Computed values

With DFT (r2SCAN), we obtain for NiBi in Cmcm a mean atoms-in-molecules (AIM) charge on Ni of -0.20 e and a mean atoms-in-molecules (AIM) charge on Bi of 0.20 e.
With DFT (r2SCAN), we obtain for KFeTiS3 in Cmcm a mean atoms-in-molecules (AIM) charge on K of 0.83 e, a mean atoms-in-molecules (AIM) charge on Fe of 0.92 e, a mean atoms-in-molecules (AIM) charge on Ti of 1.69 e and a mean atoms-in-molecules (AIM) charge on S of -1.15 e.
Calculations on ScAuGa2 in Cmcm with DFT (r2SCAN) yield a mean atoms-in-molecules (AIM) charge on Sc of 1.56 e, a mean atoms-in-molecules (AIM) charge on Au of -1.43 e and a mean atoms-in-molecules (AIM) charge on Ga of -0.07 e.
Calculations on C4H16CoN11O3 in C2/c, no. 15 with r²SCAN+rVV10 yield a mean atoms-in-molecules (AIM) charge on Co of 1.29 e, a mean atoms-in-molecules (AIM) charge on C of 0.31 e, a mean atoms-in-molecules (AIM) charge on O of -0.59 e, a mean atoms-in-molecules (AIM) charge on N of -0.43 e and a mean atoms-in-molecules (AIM) charge on H of 0.25 e.
With DFT (r2SCAN), we obtain for CePd2Al2 in P4/nmm, no. 129 a mean atoms-in-molecules (AIM) charge on Ce of 1.54 e, a mean atoms-in-molecules (AIM) charge on Pd of -2.20 e and a mean atoms-in-molecules (AIM) charge on Al of 1.43 e.
Calculations on AgCdO2 in C2/m with DFT (r2SCAN) yield a mean atoms-in-molecules (AIM) charge on Ag of 0.89 e, a mean atoms-in-molecules (AIM) charge on Cd of 1.28 e and a mean atoms-in-molecules (AIM) charge on O of -1.08 e.
Calculations on YScH2Cl4 in P-6m2 with r²SCAN+rVV10 yield a mean atoms-in-molecules (AIM) charge on Y of 2.03 e, a mean atoms-in-molecules (AIM) charge on Sc of 1.93 e, a mean atoms-in-molecules (AIM) charge on H of -0.59 e and a mean atoms-in-molecules (AIM) charge on Cl of -0.70 e.
Calculations on MgRuZn4 in Immm, no. 71 with DFT (r2SCAN) yield a mean atoms-in-molecules (AIM) charge on Mg of 1.59 e, a mean atoms-in-molecules (AIM) charge on Ru of -0.86 e and a mean atoms-in-molecules (AIM) charge on Zn of -0.18 e.